Computed values

Within DFT-r2SCAN, BaNi2P4 (barium nickel phosphide) (Cmce) is found to have a volume of the unit cell of 494.2 Å³ and a number of atoms in the cell of 28.
Ga2Al3BN6 (P3m1) was studied in DFT-PBE, where its volume of the unit cell equals 123.1 Å³ and its number of formula units Z equals 1.
YZnPO (R-3m) was studied in DFT-r2SCAN, where its volume of the unit cell (hexagonal axes, Z = 6) equals 394.1 Å³.
NbRh4Sb (niobium rhodium antimonide) (I4/mmm) was studied in DFT-r2SCAN, where its volume of the unit cell equals 426.0 Å³, its number of atoms in the cell equals 24 and its volume per atom equals 17.75 Å³.
Within DFT-r2SCAN, CuPdOSe (P4/nmm) is found to have a volume of the unit cell (8 atoms) of 123.0 Å³.
HfZr2Co9 (R-3m) was studied in DFT-PBEsol, where its volume of the unit cell (hexagonal axes, 36 atoms) equals 448.7 Å³.
Within PET-OMat-S (machine-learned potential), H4FeNBr3 (P63) is found to have a volume of the unit cell (18 atoms) of 310.3 Å³.
Pt5GeSi3 (Amm2) was studied in DFT-PBEsol, where its volume of the unit cell equals 275.6 Å³ and its number of atoms in the cell equals 18.
BaGeTeO6 (P312) was studied in DFT-r2SCAN, where its volume of the unit cell equals 132.2 Å³ and its number of formula units Z equals 1.
ScBe4C2N (R3m) was studied in r²SCANh, where its volume of the unit cell (hexagonal axes) equals 189.8 Å³, its number of atoms in the cell equals 24 and its volume per atom equals 7.910 Å³.
Within DFT-HSE06, BaSrIn4O8 (Pm) is found to have a volume of the unit cell of 213.3 Å³, a number of atoms in the cell of 14 and a volume per atom of 15.24 Å³.
SnPtSe4 (P-3m1) was studied in DFT (LDA), where its volume of the unit cell equals 131.0 Å³ and its number of atoms in the cell equals 6.
Within DFT-PBEsol, NaCl-type CuO is found to have a volume of the unit cell (Z = 4) of 72.91 Å³.
Cs2LiInCl6 (cesium lithium indium chloride) (P4/mmm) was studied in MACE-MPA-0 (machine-learned potential) (remark: doubtful: it relaxed to a cell whose proportions differ from the given one's by over 8%), where its volume of the unit cell (Z = 1) equals 321.4 Å³ and its volume per atom equals 32.14 Å³.
Ca3CuNi2N3 (calcium copper nickel nitride) (Cccm) was studied in DFT-r2SCAN, where its volume of the unit cell equals 534.2 Å³ and its number of formula units Z equals 4.
Within DFT-PBEsol, Ba3SrBr4I4 (I4mm) is found to have a volume of the unit cell of 861.6 Å³, a number of formula units Z of 2 and a volume per atom of 35.90 Å³.